Calculated properties

## Ta2PdGa3 (space group No. 194)
r²SCAN results
CIE L*: 76
CIELAB red-green coordinate a*: 0.00
CIELAB b*: -2
CIE 1976 a,b chroma: 2